First-principles data

WO2Cl2 (tungsten(VI) dichloride dioxide) (#26), vacancy on the chlorine sublattice (V_Cl) | r2SCAN+rVV10 with HSE06 band edges (remark: further charges may be stable) | unpaired electron number in the q = +1 state: 0.00 | unpaired electron number in the q = 0 state: 1
NaMn2O4 (#62) | r2SCAN+U | logarithmic volume derivative of the magnetic moment: 0.13 | B: 110 GPa
SrSn2Te3 (#26) | r²SCAN | r2SCAN band gap before spin-orbit correction: 0.74 eV
Ca3Ni7B2 (#166) | r²SCAN | (1/ρ)(dρ/dT) at 300 K: 0.40 % per K | ρ(77 K): 2.9 micro-ohm cm | ρ_wire (8 nm, 300 K, best of three axes): 34 micro-ohm cm | electronic mean free path λ at T = 300 K weighted by contribution to the current: 16 nm | Drude relaxation time at 300 K: 42 fs | carrier thermal conductivity at 300 K according to the Wiedemann–Franz law: 31 W m⁻¹ K⁻¹